DFT results

VMoMnFeAl [R3m, #160] by r²SCAN → total spin moment 0.00 μB per formula unit
KIrGe4 [I4/mcm, #140] by r²SCAN → net magnetic moment per formula unit 0.00 μB
lanthanum oxide bromide [P4/nmm, #129] by r²SCAN → total magnetic moment 0.00 μB/formula unit
Y3FeMg5 [P-62m, #189] by HISS (remark: not the ground state) → magnetic moment 2.82 μB/formula unit